Calculated properties

Within r2SCAN+U, a neutral O vacancy in Ni5O4(AsO4)2 (C2) (site 4c at 0.09 0.83 0.86, O-rich) is found to have a ΔM_net of -2 μB.
The v_C⁰ defect in C4H4O2N2 (P-1) (under C-rich conditions, 2i site with fractional coordinates 0.25, 0.93, 0.19) was studied in r2SCAN+rVV10, where its ΔM_net equals 0.0 μB.